DFT results

Ga2GeTe in I-42d, tetragonal, hydrogen interstitial (H_i), growth conditions most conducive to defect formation
functional: r2SCAN+rVV10 with HSE06 band edges
formation energy with Fermi level at valence band top (charge +1): 1.18 eV
formation energy with Fermi level at valence band top (charge -1): 2.18 eV